Simulation summary

## I-Cu2WS4 in I-42m, at 300 K
r2SCAN+rVV10 results
median phonon group velocity (heat-carrying modes, minimum-κ direction): 1.2 km/s
median lifetime of the phonons responsible for heat conduction along the hardest heat-flow direction: 43 ps